Calculated properties

We ran r2SCAN + SOC on In2Ba3O6 (No. 139) and found that its Seebeck coefficient α at 900 K without doping is -384 μV K⁻¹.

When As2SeS2 (No. 166) is calculated with HSE06 + SOC, the Seebeck coefficient α at 600 K without doping is -271 μV K⁻¹ and the Seebeck coefficient α at 900 K without doping is -167 μV K⁻¹.

We ran HSE06 + SOC on Ga2Rh2Sr (No. 70) and found that its Seebeck coefficient α at room temperature without doping is -89 μV K⁻¹, its Seebeck coefficient α at 600 K without doping is -71 μV K⁻¹ and its Seebeck coefficient α at 900 K without doping is -47 μV K⁻¹.

When Ca3SiO (No. 221) is calculated with r2SCAN + SOC (remark: The undoped crystal's own electrons and holes change the coefficient by 10 μV/K or more up to 10¹⁸ per cm³ at 300 K, up to 10¹⁹ at 600 K and up to 10¹⁹ at 900 K, and the second set's often at heavier doping and lower temperature too. Those values hang on the gap, and on giving electrons and holes the same relaxation time. r2SCAN usually makes a gap too narrow. HSE06 gives these bands a gap of 0.46 eV), the Seebeck coefficient α at room temperature without doping is -45 μV K⁻¹, the Seebeck coefficient α at 600 K without doping is 22 μV K⁻¹ and the Seebeck coefficient α at 900 K without doping is 44 μV K⁻¹.

We ran r2SCAN + SOC on Al2Cu2Se3S (No. 5) and found that its thermopower S (undoped, best-conducting direction, 900 K) is -656 μV K⁻¹, its thermopower S at 900 K (undoped, direction of second-highest electrical conductivity) is -811 μV K⁻¹ and its S (undoped, third-best conducting axis, 900 K) is -774 μV K⁻¹.

When Cu3Ba2P4 (No. 72) is calculated with r2SCAN + SOC (remark: The undoped crystal's own electrons and holes change the coefficient by 10 μV/K or more up to 10²¹ per cm³ at 300 K, up to 10²¹ at 600 K and up to 10²¹ at 900 K, and the second set's often at heavier doping and lower temperature too. Those values, of which some even have their sign reversed, hang on the overlap, and on giving electrons and holes the same relaxation time. r2SCAN can close a real gap. HSE06 gives these bands no gap), the Seebeck coefficient α at room temperature without doping is 1 μV K⁻¹, the Seebeck coefficient α at 600 K without doping is 0 μV K⁻¹ and the Seebeck coefficient α at 900 K without doping is 1 μV K⁻¹.

When Na3AlAs2 (Ibam) is calculated with HSE06 + SOC, the Seebeck coefficient α at 900 K without doping is -702 μV K⁻¹.

We ran r2SCAN + SOC on SnCdAg2S4 (No. 6) (remark: The undoped crystal's own electrons and holes change the coefficient by 10 μV/K or more up to 10²⁰ per cm³ at 300 K, up to 10²⁰ at 600 K and up to 10²⁰ at 900 K, and the second set's often at heavier doping and lower temperature too. Those values, of which some even have their sign reversed, hang on the gap, and on giving electrons and holes the same relaxation time. r2SCAN can close a real gap. HSE06 gives these bands a gap of 0.41 eV) and found that its thermopower S (undoped, best-conducting direction, 300 K) is 5 μV K⁻¹, its thermopower S (undoped, best-conducting direction, 600 K) is -19 μV K⁻¹, its thermopower S (undoped, best-conducting direction, 900 K) is -57 μV K⁻¹, its thermopower S at room temperature (undoped, direction of second-highest electrical conductivity) is -62 μV K⁻¹, its thermopower S at 600 K (undoped, direction of second-highest electrical conductivity) is -51 μV K⁻¹ and its thermopower S at 900 K (undoped, direction of second-highest electrical conductivity) is -34 μV K⁻¹.

When Al2Ru3Si3 (No. 2) is calculated with r2SCAN + SOC (remark: The undoped crystal's own electrons and holes change the coefficient by 10 μV/K or more up to 10¹⁸ per cm³ at 300 K, up to 10¹⁹ at 600 K and up to 10²⁰ at 900 K, and the second set's often at heavier doping and lower temperature too. Those values hang on the gap, and on giving electrons and holes the same relaxation time. HSE06 gives these bands a gap of 0.60 eV), the S (undoped, third-best conducting axis, 300 K) is 259 μV K⁻¹, the S (undoped, third-best conducting axis, 600 K) is 204 μV K⁻¹ and the S (undoped, third-best conducting axis, 900 K) is 168 μV K⁻¹.

When Re2SbO6 (C2/c) is calculated with HSE06 + SOC, the S (undoped, third-best conducting axis, 300 K) is 4 μV K⁻¹, the S (undoped, third-best conducting axis, 600 K) is 11 μV K⁻¹ and the S (undoped, third-best conducting axis, 900 K) is 15 μV K⁻¹.

When VBa4N4 (No. 2) is calculated with r2SCAN + SOC (remark: The undoped crystal's own electrons and holes change the coefficient by 10 μV/K or more up to 10¹⁹ per cm³ at 300 K, up to 10²⁰ at 600 K and up to 10²⁰ at 900 K, and the second set's often at heavier doping and lower temperature too. Those values, of which some even have their sign reversed, hang on the gap, and on giving electrons and holes the same relaxation time. r2SCAN usually makes a gap too narrow. HSE06 gives these bands a gap of 0.36 eV), the thermopower S (undoped, best-conducting direction, 300 K) is 57 μV K⁻¹, the thermopower S (undoped, best-conducting direction, 600 K) is 69 μV K⁻¹, the thermopower S (undoped, best-conducting direction, 900 K) is 57 μV K⁻¹, the thermopower S at room temperature (undoped, direction of second-highest electrical conductivity) is -196 μV K⁻¹, the thermopower S at 600 K (undoped, direction of second-highest electrical conductivity) is -125 μV K⁻¹ and the thermopower S at 900 K (undoped, direction of second-highest electrical conductivity) is -81 μV K⁻¹.

When cinnabar-type HgSe is calculated with r2SCAN + SOC (remark: The undoped crystal's own electrons and holes change the coefficient by 10 μV/K or more up to 10¹⁸ per cm³ at 900 K, and the second set's often at heavier doping and lower temperature too. Those values hang on the gap, and on giving electrons and holes the same relaxation time. r2SCAN usually makes a gap too narrow. HSE06 gives these bands a gap of 1.40 eV), the Seebeck coefficient α at 600 K without doping is -475 μV K⁻¹ and the Seebeck coefficient α at 900 K without doping is -342 μV K⁻¹.

We ran r2SCAN + SOC on Hf2NiS4 (No. 8) (remark: The undoped crystal's own electrons and holes change the coefficient by 10 μV/K or more up to 10¹⁸ per cm³ at 300 K, up to 10¹⁹ at 600 K and up to 10²⁰ at 900 K, and the second set's often at heavier doping and lower temperature too. Those values, of which some even have their sign reversed, hang on the gap, and on giving electrons and holes the same relaxation time. r2SCAN usually makes a gap too narrow. HSE06 gives these bands a gap of 0.88 eV) and found that its S (undoped, third-best conducting axis, 300 K) is -212 μV K⁻¹, its S (undoped, third-best conducting axis, 600 K) is -92 μV K⁻¹ and its S (undoped, third-best conducting axis, 900 K) is -32 μV K⁻¹.

We ran HSE06 + SOC on AlCdSbSe (No. 160) and found that its Seebeck coefficient α at 600 K without doping is -369 μV K⁻¹ and its Seebeck coefficient α at 900 K without doping is -286 μV K⁻¹.

When Sr3BiAs (Pmmn) is calculated with r2SCAN + SOC (remark: The undoped crystal's own electrons and holes change the coefficient by 10 μV/K or more up to 10¹⁹ per cm³ at 900 K, and the second set's often at heavier doping and lower temperature too. Those values hang on the gap, and on giving electrons and holes the same relaxation time. r2SCAN usually makes a gap too narrow. HSE06 gives these bands a gap of 0.89 eV), the Seebeck coefficient α at 600 K without doping is -145 μV K⁻¹ and the Seebeck coefficient α at 900 K without doping is -159 μV K⁻¹.

We ran r2SCAN + SOC on SbSiTe3 (No. 148) (remark: The undoped crystal's own electrons and holes change the coefficient by 10 μV/K or more up to 10¹⁸ per cm³ at 600 K and up to 10¹⁹ at 900 K, and the second set's often at heavier doping and lower temperature too. Those values hang on the gap, and on giving electrons and holes the same relaxation time. r2SCAN usually makes a gap too narrow. HSE06 gives these bands a gap of 0.66 eV) and found that its Seebeck coefficient α at room temperature without doping is -492 μV K⁻¹, its Seebeck coefficient α at 600 K without doping is -193 μV K⁻¹ and its Seebeck coefficient α at 900 K without doping is -73 μV K⁻¹.